First-principles data

Sc7Pd39Sn8SiB [Imm2] was studied in r²SCAN, where its net magnetization equals 0.00 μ_B/atom.
Within r2SCAN+rVV10, Ag(AsF6)2 [P-1] is found to have an in-plane electron effective mass of 9.4 m_e, a density of states effective mass for electrons of 8.3 m_e, a conduction band effective density of states N_c at 300 K of 6.1e+20 cm⁻³, a ΔE to next CB (same spin) of 4.29 eV, an E_CBM(opposite spin) − E_CBM of 3.82 eV and a hole effective mass of 33 m_e.